Sn₂GeSe₃ (P3m1, trigonal) by r²SCAN+rVV10 -> ab-plane effective electron mass 0.17 m_0, effective electron mass in the c direction 0.15 m_0